Within r²SCAN's bands fitted to HSE06's (with spin-orbit coupling), BaNb8O14 [Pbam] is found to have an energy gap Eg of the band structure used, at the HSE06+SOC level of 0.87 eV.